Calculated properties

Crystal & Space group & System & Functional & Result \\
\hline
Sr2MnHfSe5 & Cmc21 & - & r²SCAN+rVV10 shifted to the HSE06 gap & theoretical optical absorption onset relative to E$_{g}$ 0.34 eV; energy at which direct absorption first reaches 10 per micrometre 2.55 eV; direct contribution to the absorption coefficient at 589 nm 1.3 per μm; ideal solar cell efficiency η (thickness L = 0.5 μm, direct absorption) 20.2 % \\
monoclinic SrHfV$_{2}$O$_{8}$ (strontium hafnium vanadium oxide) & No. 12 & n-type conduction & r²SCAN+SOC & Seebeck coefficient at 600 K and a carrier concentration of 1e+18 cm⁻³ -638 μV/K; Seebeck coefficient at 600 K and a carrier concentration of 1e+19 cm⁻³ -440 μV/K; Seebeck coefficient at 600 K and a carrier concentration of 1e+20 cm⁻³ -246 μV/K; Seebeck coefficient at 600 K and a carrier concentration of 1e+21 cm⁻³ -78 μV/K \\
tetragonal Ag$_{5}$Zn intermetallic & No. 123 & - & DFT-r2SCAN & volume-normalised absorption cross-section of a small spherical particle in water over 400–700 nm 40 μm²/μm³; volume-normalised absorption cross-section of a small spherical particle in water over 700–1350 nm 0.86 μm²/μm³ \\
orthorhombic Mg$_{3}$Pd$_{4}$Au intermetallic & No. 47 & - & DFT-r2SCAN & (ρλ)_max (worst transport axis) 21.1 ×10⁻¹⁶ Ω m² \\
YbNiInGa & Pnma & (001) surface & RPBE & RPBE ΔE$_{ads}$(*H) -0.10 eV \\
Sr2AuGe2Si & Fmmm & - & DFT-r2SCAN & lightness in the CIE L*a*b* color space 72; CIELAB red-green coordinate a* -3; b* (CIELAB color) -2; CIELAB chroma C* 3 \\
tetragonal CrZn$_{4}$ intermetallic & No. 87 & - & DFT-r2SCAN & lightness in the CIE L*a*b* color space 83; CIELAB red-green coordinate a* -2; b* (CIELAB color) 2; CIELAB chroma C* 2 \\
hexagonal MnPtAl intermetallic & No. 194 & (10$\bar{1}$1) slab, Mn termination above Al & DFT-r2SCAN & work function Φ 4.0 eV \\